First-principles data

Ba3Hf2O7 [I4/mmm, #139] by r²SCAN → isochoric molar heat capacity at 50 K 67 J/(mol K), isochoric molar heat capacity at 100 K 143 J/(mol K), isochoric molar heat capacity at 200 K 220 J/(mol K), isochoric molar heat capacity at 298 K 253 J/(mol K), isochoric molar heat capacity at 600 K 286 J/(mol K), isochoric molar heat capacity at 1000 K 294 J/(mol K)
rock-salt sodium chloride (NaCl) [Fm-3m, #225] by r²SCAN → phonon entropy Sph(50 K) 6.2 J/(mol K), phonon entropy Sph(100 K) 23.4 J/(mol K), phonon entropy Sph(200 K) 51.4 J/(mol K), phonon entropy Sph(298 K) 70.0 J/(mol K), phonon entropy Sph(600 K) 104.2 J/(mol K), phonon entropy Sph(1000 K) 129.4 J/(mol K) [experimental value: standard entropy = 17.2 cal/(mol K) (298 K, heat capacity integration)]